Computed values

According to r2SCAN meta-GGA, CaGd5Y2N8 (I4/mmm) has a net moment per formula unit of 34.00 μB.

According to r2SCAN+U, KCoF4 (Cmc21) has a net moment per formula unit of 0.00 μB.

According to HSE06 hybrid DFT, LiLaSiO4 (Pbcn) has a net moment per formula unit of 0.00 μB.

According to r2SCAN meta-GGA, VNb$_{2}$N$_{3}$ (P-6m2, no. 187) has a net moment per formula unit of 0.00 μB.

At the r2SCAN+rVV10 level, Sn$_{2}$Au$_{2}$O$_{3}$ (P4/nmm, no. 129) shows a net moment per formula unit of 0.00 μB.

According to r2SCAN meta-GGA, Ti$_{2}$La$_{3}$O$_{7}$ (I4/mmm, no. 139) has a net moment per formula unit of 0.00 μB.

At the r2SCAN+U level, Mn$_{3}$Zn$_{2}$O$_{8}$ (P4$_{3}$32, no. 212) shows a net moment per formula unit of 9.00 μB.

According to r2SCAN meta-GGA, Sc5Ni4Si6 (Immm) has a net moment per formula unit of 0.00 μB.

According to r2SCAN+rVV10, PaCaK$_{2}$S$_{4}$ (P2/m, no. 10) has a net moment per formula unit of 0.00 μB.

According to r2SCAN meta-GGA, IrCuSrO$_{5}$ (C2/c, no. 15) has a net moment per formula unit of 0.00 μB.

According to r2SCAN+U, GeV3O9 (Cc) (remark: the magnetic order is undecided) has a net moment per formula unit of 1.00 μB.

According to r2SCAN meta-GGA, WC-type ZrS (P-6m2, no. 187) has a net moment per formula unit of 0.00 μB.

At the r2SCAN meta-GGA level, Al$_{3}$Rh$_{4}$Cr (Pmmm, no. 47) shows a net moment per formula unit of 0.00 μB.

According to r2SCAN+rVV10, Cs2TeS2 (Cmc21) has a net moment per formula unit of 0.00 μB.

According to r2SCAN meta-GGA, GaAlP2 (R3m) has a net moment per formula unit of 0.00 μB.

At the r2SCAN meta-GGA level, Sn$_{4}$Ir$_{3}$Fe (R3, no. 146) (remark: not the ground state) shows a net moment per formula unit of 1.71 μB.

At the r2SCAN meta-GGA level, PtZr$_{2}$C (P6$_{3}$/mmc, no. 194) shows a net moment per formula unit of 0.00 μB.

At the r2SCAN meta-GGA level, SrZr2VN5 (Cmc21) shows a net moment per formula unit of 0.00 μB.

According to r2SCAN meta-GGA, CrMn$_{3}$S$_{6}$ (R-3, no. 148) has a net moment per formula unit of 15.0 μB.

According to r2SCAN+rVV10, InHgAs$_{2}$ (P-4m2, no. 115) has a net moment per formula unit of 0.00 μB.

According to HSE06 hybrid DFT, CoCrGe (P6$_{3}$/mmc, no. 194) (remark: other calculations of this phase find no net moment) has a net moment per formula unit of 4.14 μB.

According to r2SCANh, LuSb3O6 (R-3) has a net moment per formula unit of 0.00 μB.

According to r2SCANh, NbHfLuO$_{6}$ (C2/c, no. 15) has a net moment per formula unit of 0.00 μB.

At the GGA-PBE level, Ba2Rh9B6 (P6/mmm) shows a net moment per formula unit of 0.00 μB.

At the DFT-LDA level, VW$_{2}$Se$_{4}$Te$_{2}$ (P3m1, no. 156) shows a net moment per formula unit of 0.8 μB.

According to GGA-PBE, L12 Pt$_{3}$Mn (Pm-3m, no. 221) has a net moment per formula unit of 4.29 μB.

At the r2SCAN meta-GGA level, 1T-ZrS$_{2}$ (P-3m1, no. 164) shows a net moment per formula unit of 0.00 μB.

At the HSE06+D3 level, β-As$_{2}$Te$_{3}$ (R-3m, no. 166) shows a net moment per formula unit of 0.00 μB.

At the r2SCAN meta-GGA level, V$_{3}$TlO$_{8}$ (P2$_{1}$/m, no. 11) shows a net moment per formula unit of 0.00 μB.

At the r2SCAN meta-GGA level, SnHg$_{2}$Li$_{8}$ (R-3m, no. 166) shows a net moment per formula unit of 0.00 μB.

At the r2SCAN meta-GGA level, Cu$_{2}$CaO$_{2}$ (I4$_{1}$/amd, no. 141) shows a net moment per formula unit of 0.00 μB.

At the r2SCAN+rVV10 level, AsO (P2$_{1}$/c, no. 14) shows a net moment per formula unit of 0.00 μB.